Calculated properties

LDA run on AsSe₃Sn, 2D slab, bilayer, parallel stacking, Se over Se finished: density of states N(E) averaged over approximately E_F ± 0.2 eV = 0.536 states/eV per atom
r²SCAN run on Hf₃InTi in Cmcm finished: density of states N(E) averaged over approximately E_F ± 0.2 eV = 0.866 states/eV per atom
HSE06 run on As₂Cu₂Y in P-3m1 finished: density of states N(E) averaged over approximately E_F ± 0.2 eV = 0.355 states/eV per atom
vdW-DF3-opt1 run on BaGePd₂(11-20) surface in P6₃/mmc, 8.8 Å thick film (remark: doubtful) finished: density of states N(E) averaged over approximately E_F ± 0.2 eV = 0.834 states/eV per atom
rVV10 run on Sr2CaAlN3 in P4/mmm finished: density of states N(E) averaged over approximately E_F ± 0.2 eV = 0.152 states/eV per atom
r²SCAN run on VMn3Se6 in R-3, +1.6% biaxial strain in the (0001) plane finished: density of states N(E) averaged over approximately E_F ± 0.2 eV = 0.476 states/eV per atom, DOS spin polarization near E_F = 99.87 %, maximum local spin moment = 4.180 μB, E(ε) − E(0) = 3.188 meV/atom, average of the two in-plane principal stresses (tension taken as positive) = 1.568 GPa
rSCAN run on In₄SbSe₃ in I4/mmm finished: density of states N(E) averaged over approximately E_F ± 0.2 eV = 0.361 states/eV per atom
PBEsol run on Ta4Cr in R-3m, on the lattice of V4Cr finished: density of states N(E) averaged over approximately E_F ± 0.2 eV = 0.779 states/eV per atom